Computed values

Formula  Space group  System  observed  Theory  Remark  Result
KCaMnBr6  P-31c, #163  -  -  r2SCAN+U+rVV10  -  net magnetic moment 0.44 μB/atom
PbCu2(TeO3)2Cl2  P21  -  -  r2SCAN  -  nearest neighbours (Te–O) 1.88 Å; nearest neighbours (Cu–O) 1.92 Å; nearest neighbours (Cu–Cl) 2.30 Å; nearest neighbours (Pb–O) 2.47 Å
Sr4Pd2Pt  R-3m, #166  -  -  r2SCAN  -  states at the Fermi level per eV per atom of its element (Sr 4d) 0.42; states at the Fermi level per eV per atom of its element (Pd 4d) 0.090; states at the Fermi level per eV per atom of its element (Pt 5d) 0.12
Rb2CoBr4  Pnma  -  -  r2SCAN+U+rVV10  -  electrons per atom (filled shells, Rb 4p) 6.0; band centre from the valence band top (filled shells, Rb 4p) -9.38 eV; electrons per atom (filled shells, Co 3d) 7.3; band centre from the valence band top (filled shells, Co 3d) -3.00 eV; electrons per atom (filled shells, Br 4p) 5.7; band centre from the valence band top (filled shells, Br 4p) -1.31 eV
La2AgAu3In4  P-4m2, #115  -  -  r2SCAN  -  density 9.86 g/cm³
hexagonal Zn(0001) with an orthorhombic MoP2(111) overlayer  -  -  -  r2SCAN+rVV10  -  work of separation 1.55 J/m²; shortest distance across 2.39 Å; contact potential 0.58 eV
8H-SiC  P63mc, #186  pressure: 4 GPa  SiC (8H, P63mc) at ambient pressure: band gap = 2.86 eV (indirect, exciton gap)  HISS  -  calculated band gap 3.18 eV
ZrTa2C3  Immm, #71  -  -  revTPSS  -  formation energy -0.82 eV/atom
X1-La2SiO5  -  600 K  -  r2SCAN  -  lattice thermal conductivity within one 100 nm grain (a) 1.3 W/(m K); lattice thermal conductivity within one 100 nm grain (b) 1.2 W/(m K); lattice thermal conductivity within one 100 nm grain (c) 1.1 W/(m K)
Zr5Ge3P  P63/mcm, #193  -  -  r2SCAN  -  absorption of a small sphere in water (400 to 700 nm) 13 μm²/μm³; absorption of a small sphere in water (700 to 1350 nm) 4.9 μm²/μm³
TaNb3V  C2/m, #12  -  -  r2SCAN  -  net magnetic moment 0.00 μB/atom
Cu(110)/single-layer MoSi2N4 contact  -  -  -  r2SCAN+rVV10  -  unrelaxed work of separation 0.533 J/m²; spacing 2.49 Å; work function of the contact 4.49 eV; change of vacuum level on adding the sheet -0.988 eV
SO3  P21/c, #14  2p3/2 core orbital of sulfur  -  HSE06  -  binding energy from the valence band top 165.35 eV
LiLaNpO5  C2/c, #15  -  -  r2SCAN+U  -  net magnetic moment 0.00 μB/atom
CoNiPd  C2/m, #12  -  -  r2SCAN  -  elastic constant (C46) 18.2 GPa
La2OCl3  C2/m, #12  -  -  r2SCAN+rVV10  -  mean Bader basin volume (La) 21.4 Å³; mean Bader basin volume (O) 14.4 Å³; mean Bader basin volume (Cl) 30.7 Å³
Ag5ScF8  C2, #5  -  -  HSE06  -  birefringence at 193 nm on HSE06's bands 0.056; refractive index at 193 nm on HSE06's bands 1.90
Zr5Sn3Si  P63/mcm, #193  (0001) surface plane, Zr2Si-terminated, with Zr3Sn3 beneath and, on the other side, Zr3Sn3-terminated, with Zr2Si beneath  -  r2SCAN  -  mean surface energy 1.73 J/m²; mean tensile surface stress averaged over directions 1.0 N/m
Ca2YRuO6  P21/c, #14  -  -  HSE06  -  calculated least direct gap 2.46 eV
ordered AgGaTe0.5Se1.5  C2, #5  -  -  r2SCAN+rVV10  -  bulk modulus 56 GPa
MoSeS  P-3m1, #164  -  -  r2SCAN+rVV10  -  vibrational free energy (50 K) 46 meV/atom; vibrational free energy (100 K) 44 meV/atom; vibrational free energy (200 K) 32 meV/atom; vibrational free energy (298 K) 11 meV/atom; vibrational free energy (600 K) -95 meV/atom; vibrational free energy (1000 K) -293 meV/atom
Ba3TiS5  I4/mcm, #140  missing Ba atom (v_Ba), 8h site at (0.16, 0.66, 0)  -  r2SCAN+rVV10 with HSE06 band edges  further charges may be stable  emission width at 300 K (electron capture at charge -1) 0.31 eV
BaSr2RuO6  P21/c, #14  -  -  HSE06  -  calculated band gap 1.13 eV
LiAlI4  I-4, #82  (100) in-plane biaxial strain of -1%  -  PBEsol  -  lowest optical phonon at the zone centre (negative if imaginary) 28.15 cm⁻¹